Computed values

With r2SCAN+rVV10, we obtain for Na2MgZr2Se6 [C2/m, No. 12] a formation energy relative to the convex hull of 3 meV atom⁻¹, an atomisation energy per atom of 4.47 eV atom⁻¹ and a crystal density of 4.48 g/cm3.
Calculations on Ba3PdSn2O9 [P-3m1, No. 164] with r²SCAN yield a formation energy relative to the convex hull of 57 meV atom⁻¹, an atomisation energy per atom of 4.96 eV atom⁻¹, a crystal density of 7.24 g/cm3 and a DFT+SOC formation energy of -2.138 eV atom⁻¹.
Calculations on CsAg2TiCl8 [P-1] with r2SCAN+rVV10 yield a formation energy relative to the convex hull of 64 meV atom⁻¹, an atomisation energy per atom of 3.31 eV atom⁻¹ and a crystal density of 3.49 g/cm3.
With r2SCAN+rVV10, we obtain for C14H15BrN2O4 [P21] a formation energy relative to the convex hull of 253 meV atom⁻¹, an atomisation energy per atom of 4.84 eV atom⁻¹ and a crystal density of 1.64 g/cm3.